DFT results

Cs₃Ga₁₃As₁₀ (R-3) by DFT-r2SCAN => ΔHf -0.40 eV atom⁻¹
alpha-cobalt(II) iodide by r²SCAN+rVV10, corrected for spin-orbit coupling => ΔHf -0.24 eV atom⁻¹ [expt.: formation enthalpy = -88.7 kJ/mol (298 K)]
CsGe (I4₁/acd) by DFT-r2SCAN => ΔHf -0.31 eV atom⁻¹
Ti15TeO32 (Pm) by r²SCANh => ΔHf -3.19 eV atom⁻¹
Ti₆IrGa₅ (Immm) by DFT-r2SCAN => ΔHf -0.59 eV atom⁻¹
huntite-type samarium ferroborate by r²SCAN+U => ΔHf -2.50 eV atom⁻¹
Cs₅BiO (Immm) by r²SCAN+rVV10 => ΔHf -0.81 eV atom⁻¹
La6SiP2S3 (C2/m) by r²SCAN+rVV10 => ΔHf -2.01 eV atom⁻¹
ordered Mg₀.₂₅Zn₀.₇₅Se₀.₇₅Te₀.₂₅ (R3m) by DFT-PBEsol => ΔHf -0.71 eV atom⁻¹
La4AlSn8 (Pmm2) by DFT-r2SCAN => ΔHf -0.65 eV atom⁻¹
KNaCdSn (F-43m) by DFT-PBEsol => ΔHf -0.15 eV atom⁻¹
RbCaBiI₆ (P312) by r²SCAN+rVV10 => ΔHf -1.20 eV atom⁻¹